* SrCaZnAs2 (Cmc21), electrons: r2SCAN+SOC (remark: The undoped crystal's own electrons and holes change the coefficient by 10 μV/K or more up to 10¹⁸ per cm³ at 900 K, and the second set's often at heavier doping and lower temperature too. Those values hang on the gap, and on giving electrons and holes the same relaxation time. r2SCAN usually makes a gap too narrow. HSE06 gives these bands a gap of 1.24 eV) Seebeck coefficient S at T = 900 K and doping concentration 1e+18 cm⁻³ -544 uV/K, Seebeck coefficient S at T = 900 K and doping concentration 1e+19 cm⁻³ -359 uV/K, Seebeck coefficient S at T = 900 K and doping concentration 1e+20 cm⁻³ -177 uV/K, Seebeck coefficient S at T = 900 K and doping concentration 1e+21 cm⁻³ -70 uV/K
* ordered Hg$_{0.5}$Zn$_{0.5}$Se (P6$_{3}$mc, #186): DFT (r2SCAN) Hill-averaged shear modulus G$_{H}$ 19.47 GPa, aggregate Young's modulus Y (VRH) 52.31 GPa, elastic constant C$_{11}$ 78.39 GPa, elastic constant C$_{12}$ 42.84 GPa, elastic constant C$_{13}$ 39.34 GPa